{"compound": "CuMgCa", "space_group": "P2₁/c", "method": "GGA-PBEsol", "unit cell volume (Z = 4) [Å³]": 269.0, "volume per atom [Å³]": 22.41}
{"compound": "PbNaSi", "space_group": "P6₃/mmc", "method": "PET-MAD-S 1.6 (machine-learned potential)", "unit cell volume (Z = 2) [Å³]": 142.9}
{"compound": "TaNb8", "space_group": "Immm", "method": "PET-MAD-S 1.6 (machine-learned potential)", "unit cell volume [Å³]": 328.2, "number of formula units Z": 2}
{"compound": "fcc Zn", "method": "revPBE", "unit cell volume [Å³]": 62.18, "number of atoms in the cell": 4}
{"compound": "Ni₈Co₂Li", "space_group": "C2/m", "method": "r²SCAN", "unit cell volume (22 atoms) [Å³]": 232.5, "volume per atom [Å³]": 10.57}
{"compound": "rock-salt CaS", "space_group": "Fm-3m", "method": "GGA-PBEsol", "unit cell volume [Å³]": 178.6, "number of atoms in the cell": 8}
{"compound": "SrTe", "space_group": "P6₃/mmc", "method": "r²SCAN", "unit cell volume (4 atoms) [Å³]": 152.6}
{"compound": "NbTlOBr₄", "space_group": "C2", "method": "rev-vdW-DF2", "unit cell volume [Å³]": 380.9, "number of atoms in the cell": 14}
{"compound": "AsOF", "space_group": "P2₁", "method": "r2SCAN+D3(BJ)", "unit cell volume [Å³]": 98.92, "number of atoms in the cell": 6}
{"compound": "AlGaTi", "space_group": "P4/nmm", "method": "GGA-PBEsol", "unit cell volume (6 atoms) [Å³]": 95.05, "volume per atom [Å³]": 15.84}
{"compound": "AgMoO₆As", "space_group": "Pnma", "method": "r²SCAN", "unit cell volume [Å³]": 473.4, "number of atoms in the cell": 36}
{"compound": "ZrAgRb₂OF₅", "space_group": "I4mm", "method": "AM05", "unit cell volume (Z = 2) [Å³]": 372.4}